Simulation summary

We ran r2SCAN+rVV10 on Pd(111) bonded to WSi₂(110) (remark: this method failed its lab check) and found that its ideal work of separation (W_sep) is 4.67 J/m2, its interfacial work of adhesion (bounded above by 2γ of the metal) is 3.78 J/m2 and its Young's contact angle is 0 °.
When the cubic Si(100)/t-HfO₂(001) interface is calculated with r2SCAN+rVV10, the separation work is 1.36 J/m2, the shortest nearest-neighbor distance across the interface is 1.71 Å and the interfacial dipole shift is 0.497 eV.
When the tetragonal YSi₂(001)/monoclinic ZnAs₂(100) interface is calculated with r2SCAN+rVV10 (remark: this method failed a lab check: work of separation), the separation work is 0.97 J/m2.
We ran r2SCAN+rVV10 on P63mc GaN(11-20) on P4/nmm BiOF(001) and found that its separation work is 1.53 J/m2, its shortest nearest-neighbor distance across the interface is 1.98 Å and its interfacial dipole shift is 0.860 eV.
We ran r2SCAN+rVV10 on the rhombohedral AlF₃(0001)/triclinic In₄Sn₃O₁₂(001) interface and found that its separation work is 1.43 J/m2, its shortest nearest-neighbor distance across the interface is 1.74 Å and its interfacial dipole shift is 3.48 eV.
We ran r2SCAN+rVV10 on the hexagonal Sc₅Ge₃(0001)/body-centered cubic W(111) interface and found that its separation work is 4.46 J/m2, its shortest nearest-neighbor distance across the interface is 2.72 Å and its work function of the film minus that of the substrate is -1.74 eV.
We ran r2SCAN+rVV10 on Pm-3m NiAl(110) on Pm-3m CuAu3(110) and found that its separation work is 3.09 J/m2, its shortest nearest-neighbor distance across the interface is 2.62 Å and its work function of the film minus that of the substrate is -0.242 eV.
When the hexagonal PdTe(0001)/rhombohedral B₆As(0001) interface is calculated with r2SCAN+rVV10 (remark: this method failed a lab check: work of separation), the separation work is 2.02 J/m2.
When the t-ZrO₂(001)/cubic BaSe(100) interface, coincidence cell 2 is calculated with r2SCAN+rVV10, the separation work is 0.527 J/m2, the shortest nearest-neighbor distance across the interface is 2.70 Å and the interfacial dipole shift is 1.14 eV.
When Pt(001) bonded to PtCoO₂(011̄2) is calculated with r2SCAN+rVV10, the ideal work of separation (W_sep) is 2.51 J/m2, the interfacial work of adhesion (bounded above by 2γ of the metal) is 2.51 J/m2, the Young's contact angle is 90 ° and the interface spacing is 1.91 Å.
We ran r2SCAN+rVV10 on I4/mcm V5Si3(110) on I41/amd TbVO4(100) (remark: this method failed a lab check: work of separation) and found that its separation work is 2.03 J/m2.
We ran r2SCAN+rVV10 on R-3m RbNdSe2(10-14) on P4mm BaTiO3(100), fit 2 and found that its separation work is 0.775 J/m2, its shortest nearest-neighbor distance across the interface is 2.39 Å and its interfacial dipole shift is -0.289 eV.
We ran r2SCAN+rVV10 on R-3m B(01-12) on P-3m1 CaZn2As2(0001) and found that its separation work is 1.78 J/m2, its shortest nearest-neighbor distance across the interface is 1.98 Å and its interfacial dipole shift is 0.932 eV.
We ran r2SCAN+rVV10 on Cr(110) bonded to Ti-terminated Ti₂AlC(0001) and found that its ideal work of separation (W_sep) is 4.32 J/m2 and its interface spacing is 2.42 Å.
When the cubic NaCl(110)/hexagonal ZnO(112̄0) interface is calculated with r2SCAN+rVV10, the separation work is 0.685 J/m2, the shortest nearest-neighbor distance across the interface is 2.22 Å and the interfacial dipole shift is -1.12 eV.
When Cmcm YSi(010) on P-31c Ti3O(0001) is calculated with r2SCAN+rVV10, the separation work is 2.42 J/m2, the shortest nearest-neighbor distance across the interface is 2.77 Å and the work function of the film minus that of the substrate is -2.22 eV.